Simulation summary

* Y6Ru2Cu (Immm): r2SCAN yttrium 4d density of states at the Fermi energy per eV per yttrium atom 0.84, ruthenium 4d density of states at the Fermi energy per eV per ruthenium atom 0.45, copper 3d density of states at the Fermi energy per eV per copper atom 0.11
* Ba3Zn4Sn4 (Immm): r2SCAN barium 5d density of states at the Fermi energy per eV per barium atom 0.38, zinc 3d density of states at the Fermi energy per eV per zinc atom 0.005, tin 5s density of states at the Fermi energy per eV per tin atom 0.007, tin 5p density of states at the Fermi energy per eV per tin atom 0.26
* Pd3PtCu6 (P21/m): r2SCAN palladium 4d density of states at the Fermi energy per eV per palladium atom 0.17, platinum 5d density of states at the Fermi energy per eV per platinum atom 0.25, copper 3d density of states at the Fermi energy per eV per copper atom 0.12
* Mg5Zr3 (Cmmm): r2SCAN zirconium 4d density of states at the Fermi energy per eV per zirconium atom 1.29
* ZrTi2Pd4As4 (Pm): r2SCAN zirconium 4d density of states at the Fermi energy per eV per zirconium atom 0.23, titanium 3d density of states at the Fermi energy per eV per titanium atom 0.39, palladium 4d density of states at the Fermi energy per eV per palladium atom 0.077, arsenic 4s density of states at the Fermi energy per eV per arsenic atom 0.003, arsenic 4p density of states at the Fermi energy per eV per arsenic atom 0.072
* Na2AgPbF6 (R3): r2SCAN silver 4d density of states at the Fermi energy per eV per silver atom 0.68, lead 6s density of states at the Fermi energy per eV per lead atom 0.68, lead 6p density of states at the Fermi energy per eV per lead atom 0.034, fluorine 2p density of states at the Fermi energy per eV per fluorine atom 0.21
* Y4GeSbTe2 (P2/m): r2SCAN+rVV10 yttrium 4d density of states at the Fermi energy per eV per yttrium atom 0.41, germanium 4s density of states at the Fermi energy per eV per germanium atom 0.002, germanium 4p density of states at the Fermi energy per eV per germanium atom 0.074, antimony 5s density of states at the Fermi energy per eV per antimony atom 0.002, antimony 5p density of states at the Fermi energy per eV per antimony atom 0.065, tellurium 5s density of states at the Fermi energy per eV per tellurium atom 0.002
* SrAg4Al9 (I4/mcm): r2SCAN strontium 4d density of states at the Fermi energy per eV per strontium atom 0.35, silver 4d density of states at the Fermi energy per eV per silver atom 0.096, aluminum 3p density of states at the Fermi energy per eV per aluminum atom 0.26